Computed values

According to r2SCAN, Mo₃NiRh₄ in I4/mmm has a resistivity–mean free path product along the worst axis of 20.9 ×10⁻¹⁶ Ω m².